Computed values

Within r²SCAN shifted to the HSE06 gap + SOC, Rb3KZn2Pb2 (space group Pm, no. 6) is found to have a refractive index at 589 nm (along b) of 3.66, a refractive index at 589 nm (at 21° from a) of 2.51 and a refractive index at 589 nm (at 39° from c) of 4.23.

Ca4Te3Br2 (space group C2/m, no. 12) was studied in r²SCAN+rVV10 shifted to the HSE06 gap, where its refractive index at 589 nm (at 55° from c) equals 2.20, its refractive index at 589 nm (at 22° from a) equals 2.31 and its refractive index at 589 nm (along b) equals 2.33.

Within r²SCAN shifted to the HSE06 gap, K2TlVO4 (space group Pmmn, no. 59) is found to have a refractive index at 589 nm (along a) of 1.97, a refractive index at 589 nm (along b) of 2.00 and a refractive index at 589 nm (along c) of 1.97.

Within r²SCAN+rVV10 shifted to the HSE06 gap, Ba3U2VS9 (space group P-3m1) is found to have a refractive index at 589 nm (across c) of 2.60 and a refractive index at 589 nm (along c) of 2.17.

Within r²SCAN+U+rVV10 shifted to the HSE06 gap, LiFeBr3 (space group Ama2, no. 40) is found to have a refractive index at 589 nm (along a) of 1.98, a refractive index at 589 nm (along b) of 1.98 and a refractive index at 589 nm (along c) of 2.00.

Within r²SCAN shifted to the HSE06 gap, Th9PaO20 (space group P-1, no. 2) is found to have a refractive index at 589 nm (at 36° from a) of 2.10, a refractive index at 589 nm (at 50° from c) of 2.10 and a refractive index at 589 nm (at 48° from c) of 2.15.

Within r²SCAN shifted to the HSE06 gap, Ba2ScHO3 (space group P4/nmm) is found to have a refractive index at 589 nm (across c) of 1.99 and a refractive index at 589 nm (along c) of 2.02.

Within r²SCAN+rVV10 shifted to the HSE06 gap, YInGeS4 (space group P21, no. 4) is found to have a refractive index at 589 nm (along b) of 2.70, a refractive index at 589 nm (nearly perpendicular to the bc plane) of 2.75 and a refractive index at 589 nm (at 8° from c) of 2.93.

Tl3TaSe3S (space group R3m, no. 160) was studied in r²SCAN+rVV10 shifted to the HSE06 gap, where its refractive index at 589 nm (across c) equals 3.03 and its refractive index at 589 nm (along c) equals 3.04.

CaSbF5 (space group Pbcm, no. 57) was studied in r²SCAN shifted to the HSE06 gap, where its refractive index at 589 nm (along a) equals 1.64, its refractive index at 589 nm (along b) equals 1.64 and its refractive index at 589 nm (along c) equals 1.70.

OsSbS (space group P21/c, no. 14) was studied in r²SCAN shifted to the HSE06 gap, where its refractive index at 589 nm (at 6° from a) equals 4.33, its refractive index at 589 nm (nearly perpendicular to the ab plane) equals 4.58 and its refractive index at 589 nm (along b) equals 5.04.

Ta2TiWCo8 (space group P-4m2, no. 115) was studied in DFT-PBEsol, where its refractive index at 589 nm equals 2.639 and its refractive index at 193 nm equals 1.232.

Li4ZnSeO6 (space group C2) was studied in r²SCAN shifted to the HSE06 gap, where its refractive index at 589 nm (perpendicular to the ab plane) equals 1.82, its refractive index at 589 nm (along a) equals 1.84 and its refractive index at 589 nm (along b) equals 1.84.

NiNpSn2O8 (space group Cmmm, no. 65) was studied in r²SCAN+U shifted to the HSE06 gap, where its refractive index at 589 nm (along a) equals 2.16, its refractive index at 589 nm (along b) equals 2.13 and its refractive index at 589 nm (along c) equals 2.32.

Cs2AsOF5 (space group I4mm) was studied in r²SCAN shifted to the HSE06 gap, where its refractive index at 589 nm (across c) equals 1.48 and its refractive index at 589 nm (along c) equals 1.50.

Li2Mg3H8 (space group Cmce) was studied in r²SCAN shifted to the HSE06 gap, where its refractive index at 589 nm (along a) equals 1.82, its refractive index at 589 nm (along b) equals 1.81 and its refractive index at 589 nm (along c) equals 1.81.

Cs2SrI2Cl2 (space group I4/mmm, no. 139) was studied in r²SCAN shifted to the HSE06 gap + SOC, where its refractive index at 589 nm (across c) equals 1.74 and its refractive index at 589 nm (along c) equals 1.78.

LiCaRuF6 (space group P-31c, no. 163) was studied in r²SCAN shifted to the HSE06 gap, where its refractive index at 589 nm (across c) equals 1.56 and its refractive index at 589 nm (along c) equals 1.53.

CaAg2SnSe4 (space group I222, no. 23) was studied in r²SCAN+rVV10 shifted to the HSE06 gap, where its refractive index at 589 nm (along a) equals 3.21, its refractive index at 589 nm (along b) equals 2.80 and its refractive index at 589 nm (along c) equals 3.46.

Within r²SCAN shifted to the HSE06 gap, Al10Ge2O19 (space group Cmc21) is found to have a refractive index at 589 nm (along a) of 1.65, a refractive index at 589 nm (along b) of 1.66 and a refractive index at 589 nm (along c) of 1.66.

CuCoCrO4 (space group P4122, no. 91) was studied in r²SCAN+U shifted to the HSE06 gap, where its refractive index at 589 nm (across c) equals 3.03 and its refractive index at 589 nm (along c) equals 3.90.

Within r²SCAN+U+rVV10 shifted to the HSE06 gap, Mn3GeBr8 (space group R-3m, no. 166) is found to have a refractive index at 589 nm (across c) of 2.18 and a refractive index at 589 nm (along c) of 2.10.

Within r²SCAN shifted to the HSE06 gap, Zn2In2O5 (space group R3m, no. 160) is found to have a refractive index at 589 nm (across c) of 2.09 and a refractive index at 589 nm (along c) of 2.06. In the lab, Zn2In2O5 (phase not stated) shows a refractive index of 2.4 (film, approximate value).

Li3Tl3CrBr8 (space group C2/m, no. 12) was studied in r²SCAN+U+rVV10 shifted to the HSE06 gap, where its refractive index at 589 nm (along b) equals 2.04, its refractive index at 589 nm (at 11° from a) equals 2.07 and its refractive index at 589 nm (at 21° from c) equals 2.16.

Within r²SCAN shifted to the HSE06 gap, LiAcMgSe3 (space group P21/m) is found to have a refractive index at 589 nm (at 52° from a) of 2.52, a refractive index at 589 nm (at 36° from c) of 2.59 and a refractive index at 589 nm (along b) of 2.61.

Within r²SCAN+U+rVV10 shifted to the HSE06 gap, Na2InVBr6 (space group P1) is found to have a refractive index at 589 nm (at 22° from c) of 1.68, a refractive index at 589 nm (at 50° from b) of 1.80 and a refractive index at 589 nm (at 42° from a) of 2.05.

Within r²SCAN+U+rVV10 shifted to the HSE06 gap, VOBrCl (space group C2, no. 5) is found to have a refractive index at 589 nm (nearly perpendicular to the bc plane) of 2.23, a refractive index at 589 nm (at 3° from c) of 2.40 and a refractive index at 589 nm (along b) of 2.45.

Within r²SCAN+rVV10 shifted to the HSE06 gap, C20H20N4 (space group P-1, no. 2) is found to have a refractive index at 589 nm (at 38° from b) of 1.56, a refractive index at 589 nm (at 55° from b) of 1.80 and a refractive index at 589 nm (at 23° from c) of 2.04.

Within r²SCAN+rVV10 shifted to the HSE06 gap, C2H10F10N2Np2 (space group C2/c) is found to have a refractive index at 589 nm (along b) of 1.60, a refractive index at 589 nm (nearly perpendicular to the bc plane) of 1.60 and a refractive index at 589 nm (at 3° from c) of 1.61.

GdTeAt (space group Pmmn, no. 59) was studied in r²SCAN+rVV10 shifted to the HSE06 gap, where its refractive index at 589 nm (along a) equals 2.95, its refractive index at 589 nm (along b) equals 3.14 and its refractive index at 589 nm (along c) equals 2.74.

Within r²SCAN+rVV10 shifted to the HSE06 gap, C12H14AgN7O3 (space group C2/c) is found to have a refractive index at 589 nm (at 43° from a) of 1.66, a refractive index at 589 nm (at 24° from c) of 1.90 and a refractive index at 589 nm (along b) of 2.06.

KBiMnBr6 (space group P-31c) was studied in r²SCAN+U+rVV10 shifted to the HSE06 gap, where its refractive index at 589 nm (across c) equals 2.08 and its refractive index at 589 nm (along c) equals 2.01.